Computed values

r2SCAN run on TiSn(PO4)2 in P21/m finished: K/G = 2.05, longitudinal speed of sound = 4.87 km/s, shear wave velocity = 2.65 km/s, mean acoustic wave velocity = 2.96 km/s, Debye temperature θD = 370 K, minimum lattice thermal conductivity = 1.0 W/(m K)